* ZnZrIrNi (space group F-43m): rSCAN cell volume 238.8 Å³, number of formula units Z 4
* In₂AlBi₃ (space group P3m1): r²SCAN cell volume (Z = 1) 218.4 Å³
* Co₂Pd₃Ni₄ (space group C2/m): PET-OMat-S (machine-learned potential) cell volume 223.7 Å³, number of formula units Z 2
* Ru₃Co₃Ni₂ (space group Pmm2): GGA-PBEsol cell volume (Z = 1) 92.65 Å³
* MgPtIn (space group P-62m): r²SCAN cell volume (Z = 3) 171.2 Å³
* Ba₂ScVO₆ (space group Fm-3m): PBE+U cell volume 536.0 Å³, number of formula units Z 4, volume per atom 13.40 Å³
* Hf₂SnS₆ (space group C2/m): PET-OMAD-S+D3(BJ) (machine-learned potential) cell volume (Z = 2) 372.3 Å³
* Y6RhPd2 (space group Immm): r²SCAN cell volume 904.0 Å³, number of atoms in the cell 36